Simulation summary

According to MACE-MPA-0 (machine-learned potential), PdTe$_{2}$ (Pa-3, cubic) has a conventional cell volume (12 atoms) of 300.6 Å³.
According to r²SCAN, Ta5Sb4 (I4/m) has a conventional cell volume (Z = 2) of 379.1 Å³.
At the TM level, TlCu$_{2}$Mg$_{3}$ (P4/mmm, tetragonal) (remark: doubtful: the cell isn't fully relaxed) shows a conventional cell volume (6 atoms) of 106.5 Å³ and a volume per atom of 17.74 Å³.
At the GGA-PBEsol level, HfCdN$_{2}$ (I4$_{1}$/amd, tetragonal) shows a conventional cell volume of 200.1 Å³ and a number of formula units Z of 4.
At the r²SCAN level, Heusler GaVNi$_{2}$ shows a conventional cell volume (Z = 4) of 190.2 Å³.
At the PET-OMAD-S+D3(BJ) (machine-learned potential) level, VNbCdO$_{6}$ (Amm2, orthorhombic) shows a conventional cell volume of 325.8 Å³ and a number of atoms in the cell of 18.
According to MACE-MPA-0 (machine-learned potential), Ti$_{3}$S (R-3c, rhombohedral) has a conventional cell volume (hexagonal axes) of 402.9 Å³, a number of atoms in the cell of 24 and a volume per atom of 16.79 Å³.
At the r²SCAN level, In$_{4}$Co$_{2}$Sc$_{3}$ (P-6, hexagonal) shows a conventional cell volume (9 atoms) of 172.3 Å³ and a volume per atom of 19.15 Å³.